First-principles data

formula & space group & method & isochoric heat capacity (50 K) [J/(mol K)] & isochoric heat capacity (100 K) [J/(mol K)] & isochoric heat capacity (200 K) [J/(mol K)] & isochoric heat capacity (298 K) [J/(mol K)] & isochoric heat capacity (600 K) [J/(mol K)] & isochoric heat capacity (1000 K) [J/(mol K)] \\
\hline
rubidium zinc beryllium fluoride RbZnBe₃F₉ & P6̄c2 & r²SCAN & 62 & 129 & 213 & 260 & 318 & 337 \\
K₂Co(CO₃)₂·4H₂O & P2₁/c & r2SCAN+U+rVV10 & 64 & 150 & 239 & 299 & 409 & 478 \\
Pd₂In₂O₇ pyrochlore & - & r²SCAN & 26 & 76 & 156 & 202 & 252 & 266 \\
CuAsTe & Pnma & r²SCAN & 28.5 & 53.4 & 68.1 & 71.7 & 74.1 & 74.4 \\